{"compound": "LiInO", "space_group": "P4_222, tetragonal", "method": "DFT (r2SCAN)", "unit cell volume [Å³]": 198.9, "number of atoms in the cell": 12, "volume per atom [Å³]": 16.57}
{"compound": "Ga2CuAsSe2", "space_group": "Cmc2_1, orthorhombic", "method": "hybrid DFT (HSE06)", "unit cell volume [Å³]": 546.2, "number of atoms in the cell": 24}